Calculated properties

isotropic Eliashberg theory in r2SCAN gives MoSi [P2₁3, #198] a superconducting critical temperature Tc from the isotropic Eliashberg equations of 11.5 K.
isotropic Eliashberg theory in r2SCAN gives InHf₂C MAX phase a superconducting critical temperature Tc from the isotropic Eliashberg equations of 0.0 K.
isotropic Eliashberg theory in r2SCAN predicts that Nb₅ScC₆ [P4/mmm, #123] (spin-orbit: if heavy) has a superconducting critical temperature Tc from the isotropic Eliashberg equations of 14.6 K.
isotropic Eliashberg theory in r2SCAN gives Zn₁₅Mg₂Sr₂ [R-3m, #166] a superconducting critical temperature Tc from the isotropic Eliashberg equations of 0.8 K.
isotropic Eliashberg theory in r2SCAN gives Ga₄CoSr [Pmma, #51] a superconducting critical temperature Tc from the isotropic Eliashberg equations of 0.5 K.
isotropic Eliashberg theory in PBEsol gives Nb₂C [P-3m1, #164] a superconducting critical temperature Tc from the isotropic Eliashberg equations of 0.3 K.